Calculated properties

At the r²SCAN level, Y3Ca4S8 (C2/m) shows an energy above the ground-state hull of 51 meV/atom, a cohesive energy of the solid of 5.33 eV atom⁻¹, a DOS at E_F of 0.16 per eV per atom, a bare Sommerfeld coefficient of 5.9 mJ/(mol K²) and a mass per unit volume of 3.24 g cm⁻³.